When free holes in Sb3AsS6 in Pmc21 is calculated with r2SCAN + spin-orbit coupling (remark: The undoped crystal's own electrons and holes change the coefficient by 10 μV/K or more up to 10¹⁸ per cm³ at 900 K, and the second set's often at heavier doping and lower temperature too. Those values hang on the gap, and on giving electrons and holes the same relaxation time. r2SCAN usually makes a gap too narrow. HSE06 gives these bands a gap of 1.42 eV), the Seebeck coefficient at room temperature and a carrier concentration of 1e+18 cm⁻³ is 631 uV/K, the Seebeck coefficient at room temperature and a carrier concentration of 1e+19 cm⁻³ is 433 uV/K, the Seebeck coefficient at room temperature and a carrier concentration of 1e+20 cm⁻³ is 237 uV/K and the Seebeck coefficient at room temperature and a carrier concentration of 1e+21 cm⁻³ is 55 uV/K.
We ran r²SCAN on BaLaTiNbO6 in P-43m and found that its density is 6.53 g/cc, its energy relative to competing phases is 77 meV/atom, its cohesive energy is 6.68 eV/atom and its electronic DOS g(EF) is 0.34 per eV per atom.